First-principles data

tetragonal manganese chloride (P4/nbm, no. 125)
functional: optB88-vdW
total magnetic moment per atom: 0.0 μB per atom

rhombohedral B6Co12Dy (R-3m, no. 166)
functional: r2SCAN meta-GGA
G: 118 GPa
elastic modulus: 299 GPa
Poisson's ratio (μ): 0.27
crystallographic density Dx: 8.39 g/cc
bulk modulus (K): 218 GPa
universal anisotropy index A^U: 0.25

rhombohedral potassium chromium disulfide (R-3m, no. 166)
functional: r2SCAN meta-GGA
average chromium spin moment with its induced spin polarisation included: 3 μB

tetragonal CoGeTa4 (P4/mcc, no. 124)
functional: r2SCAN meta-GGA
ε2 at 0.5 eV excluding the intraband (Drude) term: 58
ε2 at 0.75 eV excluding the intraband (Drude) term: 37
ε2 at 1 eV excluding the intraband (Drude) term: 37
ε2 at 1.25 eV excluding the intraband (Drude) term: 33
ε2 at 1.5 eV excluding the intraband (Drude) term: 26
ε2 at 2 eV excluding the intraband (Drude) term: 23

orthorhombic PtRh6W5 (Immm, no. 71)
functional: r2SCAN meta-GGA
ΔHf: -0.2 eV/atom

monoclinic Nb2PdTe6 (C2/m, no. 12)
functional: vdW-DF3-opt2
cell volume per atom: 26 A^3/atom

hexagonal Al13La16 (P-62m, no. 189), (10-10) slab, Al termination above 2 La
functional: r2SCAN meta-GGA
workfunction: 3.2 eV

LaCuTeS (P21/c), (11-1) surface, ending in Te over Cu
functional: r2SCAN meta-GGA
surface energy: 0.5 J/m²

TaW2Fe9 (R-3m)
functional: r2SCAN meta-GGA
plasma frequency ωp: 2.78 eV
rms Fermi velocity ⟨v_F²⟩^(1/2): 2.08 ×10⁵ m/s
ρ0 × λ: 15.1 ×10⁻¹⁶ Ω m²
minimum plasma energy ħω_p: 2.68 eV
ħω_p (max): 2.83 eV
ρλ along the most favorable axis: 14.7 ×10⁻¹⁶ Ω m²

rhombohedral C9Sb2Ti10 (R-3m, no. 166)
functional: r2SCAN meta-GGA
crystallographic density Dx: 5.34 g/cc
atomization energy per atom: 6.63 eV/atom
DOS(EF): 0.22 per eV per atom

hexagonal In3IrSc3Si2 (P-62m, no. 189)
functional: r2SCAN meta-GGA
magnitude of the In quadrupole coupling constant: 244 MHz
highest In NQR frequency: 39.9 MHz
EFG asymmetry parameter η at the Si site: 0.00

Na2SrAg2As2 (R-3m)
functional: r2SCAN meta-GGA
EFG Vzz (Na): -0.26 ×10²¹ V/m²
EFG asymmetry parameter η at the Na site: 0.00
magnitude of the Na quadrupole coupling constant: 0.656 MHz
highest Na NQR frequency: 0.328 MHz
EFG Vzz (Sr): 0.43 ×10²¹ V/m²
EFG asymmetry parameter η at the Sr site: 0.00

rhombohedral AmB2HfO6 (R-3c, no. 167)
functional: HSE06 hybrid DFT
theoretical band gap: 2.4 eV

tetragonal La5S8Tl (I-4, no. 82)
functional: r2SCAN shifted to the HSE06 gap
zero-frequency electronic refractive index: 2.70
optical dielectric constant: 7.29
n at 589 nm: 2.93
long-wavelength Δn: 0.010
birefringence value (Δn) at λ = 589 nm: 0.034
photon energy at which the direct absorption coefficient reaches 1 μm⁻¹: 2.67 eV

tetragonal ordered Ag2Te0.5S2.5 (I4/m, no. 87)
functional: r2SCAN meta-GGA
highest phonon frequency ω_max: 256 cm⁻¹
DOS-weighted average phonon frequency ωav: 134 cm⁻¹
Debye temperature from the first moment of the phonon density of states: 257 K
largest phonon band gap: 0 cm⁻¹
E_ZPE: 24.9 meV/atom
isochoric specific heat capacity (298 K): 0.332 J/g·K

A-lanthana, N-vacancy pair (N_O–Vac_La)
functional: PBE0
E(+2/+1) - E_VBM: 2.80 eV
E(−3/−4) - E_VBM: 3.46 eV